DFT results

EuFe4Pt4Al4 (I4/mmm) / PBE+U (remark: another spin order may be lower) / magnetic moment 2.68 μB/formula unit
columbite FeNb2O6 / r²SCAN+U / magnetic moment 0.00 μB/formula unit
Cs2CrI3Br (Pmn21) / r²SCAN+U (remark: the magnetic order is undecided) / magnetic moment 0.00 μB/formula unit
tetragonal Fe2CoNi intermetallic (P4/mmm, tetragonal) / rev-vdW-DF2 / magnetic moment 7.0 μB/formula unit
orthorhombic Hf6VIr5 intermetallic (Cmmm, orthorhombic) / r2SCAN / magnetic moment 0.00 μB/formula unit
rhombohedral hafnium tantalum oxide (HfTa3O6) (R-3, rhombohedral) / PBE / magnetic moment 0.00 μB/formula unit
monoclinic lithium copper iron oxide (LiCu4FeO8) (P2/m, monoclinic) / r2SCAN / magnetic moment 0.00 μB/formula unit
Li7Cr2Mn4P6 (P1) / r2SCAN / magnetic moment 0.00 μB/formula unit
wurtzite LiF (P63mc) / r2SCAN / magnetic moment 0.00 μB/formula unit
monoclinic NaYTiNbO6 (P2_1, monoclinic) / r²SCAN+rVV10 (remark: the magnetic order is undecided) / magnetic moment 1.0 μB/formula unit
tetragonal MoCo3Pt4 intermetallic (I4/mmm, tetragonal) / PBEsol (remark: doubtful: two programs disagree under PBEsol; another spin order may be lower) / magnetic moment 5.02 μB/formula unit
trigonal HfVS2Se2 (P-3m1, trigonal) / r²SCAN+rVV10 (remark: another spin order may be lower) / magnetic moment 1.05 μB/formula unit
hexagonal YMnGa intermetallic (P-62m, hexagonal) / r2SCAN (remark: the magnetic order is undecided) / magnetic moment 0.00 μB/formula unit
rhombohedral manganese chromium selenide (Mn3Cr3Se8) (R-3m, rhombohedral) / r²SCAN+rVV10 / magnetic moment 23.00 μB/formula unit
tetragonal protactinium chloride (PaCl4) (I4_1/amd, tetragonal) / HISS (remark: other calculations of this phase find no net moment) / magnetic moment 1.0 μB/formula unit
orthorhombic YAlGeO5 (Pbam, orthorhombic) / r2SCAN / magnetic moment 0.00 μB/formula unit
trigonal beryllium zirconium nitride (BeZrN2) (P3m1, trigonal) / r²SCANh / magnetic moment 0.00 μB/formula unit
rhombohedral CoO8Cl2 (R-3, rhombohedral) / mBEEF / magnetic moment 3.00 μB/formula unit
CdIn2SnN4 (Pmn21) / r²SCAN+rVV10 / magnetic moment 0.00 μB/formula unit
BaEu2Cu6Al3 (C2/m) / HSE06 (remark: another spin order may be lower) / magnetic moment 14.94 μB/formula unit
monoclinic hafnium molybdenum oxide (HfMoO4) (P2_1/c, monoclinic) / PBE (remark: other calculations of this phase find no net moment) / magnetic moment 2.00 μB/formula unit
Sr3Fe3SbSi2O14 (P321) / HSE06 (remark: the magnetic order is undecided) / magnetic moment 5.00 μB/formula unit
monoclinic magnesium nickel iridium oxide (Mg2NiIrO6) (P2_1/c, monoclinic) / r2SCAN / magnetic moment 1.0 μB/formula unit
orthorhombic Y3Sc intermetallic (Pmm2, orthorhombic) / r2SCAN / magnetic moment 2.73 μB/formula unit